| formula | space group | method | remark | result |
|---|---|---|---|---|
| B1 lead telluride | - | PET-OMAD-S (machine-learned potential) | - | volume of the conventional unit cell 267.2 Å³; number of formula units Z 4 |
| thallium(I) oxide (Tl2O) | R-3m, No. 166 | r2SCAN+D4 | - | volume of the conventional unit cell (hexagonal axes) 416.7 Å³; number of atoms in the cell 18 |
| Li5SbO5 | C2/m | DFT-HSE06 | - | volume of the conventional unit cell 211.6 Å³; number of formula units Z 2 |
| CdSrBa2S4 | P2/m, No. 10 | MACE-MPA-0 (machine-learned potential) | - | volume of the conventional unit cell 230.5 Å³; number of atoms in the cell 8; volume per atom 28.82 Å³ |
| zircon-type yttrium arsenate | - | revTPSS | - | volume of the conventional unit cell 318.7 Å³; number of formula units Z 4 |
| AlFeMn2 | P4/mmm, No. 123 | DFT-r2SCAN | doubtful: it relaxed to a cell whose proportions differ from the given one's by over 8% | volume of the conventional unit cell (Z = 1) 53.62 Å³ |
| BiBa2Sb2 | Immm, No. 71 | DFT-PBEsol | - | volume of the conventional unit cell 354.8 Å³; number of formula units Z 2; volume per atom 35.48 Å³ |
| silica (SiO2) | C2221, No. 20 | LAK | - | volume of the conventional unit cell (24 atoms) 350.1 Å³; volume per atom 14.59 Å³ |